Calculations on C4H4I2CdN2 (space group C2/c) with r²SCAN+D3(BJ) yield a cell volume V of 831.0 Å³ and a number of atoms in the cell of 52.